CuSbS2 (R3m) by SevenNet-0 (machine-learned potential) => unit cell volume (hexagonal axes) 278.4 Å³, number of formula units Z 3, volume per atom 23.20 Å³
zinc-blende ZnPo by HSE => unit cell volume 256.4 Å³, number of atoms in the cell 8
2H delafossite CuGaO2 by GGA-PBEsol => unit cell volume (8 atoms) 87.53 Å³
SrBi2NiSe5 (C2/m) by r²SCAN => unit cell volume (36 atoms) 978.1 Å³
Hf2TiTaN (P4/mmm) by r²SCAN => unit cell volume 82.25 Å³, number of formula units Z 1
NbIrNiZn (I-4m2) by LDA => unit cell volume (8 atoms) 107.5 Å³
B20 PtAl by r²SCAN => unit cell volume (Z = 4) 116.1 Å³
W15Co (Pm-3m) by PET-OMat-S (machine-learned potential) => unit cell volume 254.6 Å³, number of atoms in the cell 16
MgYSc (P4/nmm) by GGA-PBEsol => unit cell volume 153.9 Å³, number of formula units Z 2
Ti2Au2InGa3 (Fmmm) by r2SCAN+SOC => unit cell volume (32 atoms) 534.1 Å³, volume per atom 16.69 Å³
Ru4CoAl3 (P4/mmm) by MACE-MPA-0 (machine-learned potential) (remark: not the ground state) => unit cell volume 106.7 Å³, number of formula units Z 1
rock-salt MgS by GGA-PBEsol => unit cell volume (8 atoms) 139.2 Å³, volume per atom 17.40 Å³
FeN4 (C2/m) by r²SCAN => unit cell volume 187.8 Å³, number of formula units Z 4, volume per atom 9.390 Å³
alpha-Mg2SiO4 by rVV10 => unit cell volume 298.2 Å³, number of atoms in the cell 28
Pb2SSe (R-3m) by PET-OMAD-S (machine-learned potential) => unit cell volume (hexagonal axes, 12 atoms) 324.6 Å³, volume per atom 27.05 Å³
Rb2Fe2I7 (Cm) by r2SCAN+U+rVV10 => unit cell volume 1000 Å³, number of formula units Z 2, volume per atom 45.46 Å³
CaMnS3 (I4/m) by GGA-PBE => unit cell volume 378.8 Å³, number of formula units Z 4
ZnO by CHGNet 0.3.0 (machine-learned potential) => unit cell volume 49.60 Å³, number of formula units Z 2
CuAgHgSiTe4 (I-4) by vdW-DF-cx => unit cell volume 468.4 Å³, number of atoms in the cell 16
GeSe (R3m) by r²SCAN => unit cell volume (hexagonal axes) 143.0 Å³, number of atoms in the cell 6
La4Pt3Si (Pmm2) by r2SCAN+rVV10 => unit cell volume (Z = 1) 202.4 Å³
La2BiS (R-3m) by GGA-PBEsol => unit cell volume (hexagonal axes) 354.7 Å³, number of atoms in the cell 12
Ga4NAs2P (R3m) by r2SCAN+SOC => unit cell volume (hexagonal axes) 460.3 Å³, number of atoms in the cell 24, volume per atom 19.18 Å³
BaCuO2 (P3_121) by MACE-MPA-0 (machine-learned potential) => unit cell volume 201.2 Å³, number of formula units Z 3